{"compound": "Ti3MoC2As2", "space_group": "P3m1", "method": "DFT-PBEsol", "conventional cell volume (8 atoms) [Å³]": 103.0}
{"compound": "monoclinic Co3AsP", "space_group": "P21/m", "method": "r²SCAN+rVV10", "volume of the conventional unit cell [Å³]": 131.7, "number of formula units Z": 2}
{"compound": "GeSi3", "space_group": "P-6m2", "method": "DFT-PBEsol", "unit-cell volume [Å³]": 164.9, "number of formula units Z": 2}
{"compound": "tetragonal LiO", "space_group": "P42/mmc", "method": "MACE-MPA-0 (machine-learned potential)", "unit cell volume (4 atoms) [Å³]": 45.03}
{"compound": "rutile SnO2", "space_group": "P42/mnm", "method": "vdW-DF-C09", "cell volume (6 atoms) [Å³]": 75.82}
{"compound": "monoclinic CsBaCuF6", "space_group": "C2/m", "method": "DFT-r2SCAN", "volume of the unit cell (Z = 4) [Å³]": 677.2}
{"compound": "Ga6P4SbAs", "space_group": "Cm", "method": "DFT-r2SCAN", "conventional cell volume (24 atoms) [Å³]": 525.9}
{"compound": "tetragonal YSc4InN6", "space_group": "P4mm", "method": "MACE-MPA-0 (machine-learned potential)", "cell volume V (Z = 1) [Å³]": 148.9}
{"compound": "hexagonal Ti4SnSiN2", "space_group": "P-6m2", "method": "DFT-r2SCAN", "volume of the unit cell [Å³]": 106.3, "number of formula units Z": 1}
{"compound": "Ti5Cu6Al", "space_group": "Immm", "method": "DFT-r2SCAN", "unit-cell volume [Å³]": 336.9, "number of atoms in the cell": 24}
{"compound": "tetragonal Zn4SSe2Te", "space_group": "I-42m", "method": "Stillinger-Weber (force field)", "conventional cell volume [Å³]": 376.4, "number of formula units Z": 2}
{"compound": "orthorhombic BaSrMgP2", "space_group": "Cmc21", "method": "r²SCAN+rVV10", "unit cell volume (20 atoms) [Å³]": 564.8, "volume per atom [Å³]": 28.24}
{"compound": "Ta9V2S2", "space_group": "I4/mmm", "method": "DFT-r2SCAN", "cell volume (Z = 2) [Å³]": 449.8}
{"compound": "Er2Pt", "space_group": "Pnma", "method": "DFT-r2SCAN", "volume of the conventional unit cell [Å³]": 286.8, "number of atoms in the cell": 12, "volume per atom [Å³]": 23.90}
{"compound": "tetragonal Sn3GeSe4", "space_group": "I4/mmm", "method": "DFT-PBEsol", "unit cell volume (32 atoms) [Å³]": 803.8}
{"compound": "Sn2Si3Ge4C", "space_group": "P3m1", "method": "GFN1-xTB (tight binding)", "unit cell volume [Å³]": 222.7, "number of atoms in the cell": 10}
{"compound": "cubic NbCu4Cd", "space_group": "F-43m", "method": "DFT-r2SCAN", "unit cell volume (Z = 4) [Å³]": 330.2, "volume per atom [Å³]": 13.76}
{"compound": "orthorhombic Ta2NbVO8", "space_group": "C222", "method": "DFT-PBEsol", "cell volume [Å³]": 304.3, "number of atoms in the cell": 24}
{"compound": "HfTiO4", "space_group": "I41/amd", "method": "DFT-PBEsol", "unit-cell volume [Å³]": 287.3, "number of atoms in the cell": 24}
{"compound": "tetragonal Pt6Zn2N", "space_group": "P4/mmm", "method": "DFT-PBEsol", "cell volume [Å³]": 128.2, "number of formula units Z": 1, "volume per atom [Å³]": 14.25}
{"compound": "monoclinic NaC2O2", "space_group": "C2/m", "method": "DFT-PBEsol", "conventional cell volume [Å³]": 257.0, "number of formula units Z": 4, "volume per atom [Å³]": 12.85}
{"compound": "hexagonal Cs2Sr2(O2)3", "space_group": "P63/m", "method": "DFT-r2SCAN", "cell volume [Å³]": 507.2, "number of atoms in the cell": 20}
{"compound": "orthorhombic YCu10Zn2", "space_group": "Fmmm", "method": "DFT-r2SCAN", "volume of the unit cell (52 atoms) [Å³]": 687.4, "volume per atom [Å³]": 13.22}
{"compound": "orthorhombic Sr3As4", "space_group": "Fdd2", "method": "PET-OMat-S (machine-learned potential)", "conventional cell volume (Z = 8) [Å³]": 1642}